First-principles data

[HSE06 hybrid DFT] PaFeCo2O6 (R3): calculated E_g^dir = 3.04 eV, calculated E_gap with SO coupling = 2.94 eV
[HSE06 hybrid DFT] SmAgZnP2 (P3m1) (remark: 4f levels left out): calculated E_g^dir = 1.26 eV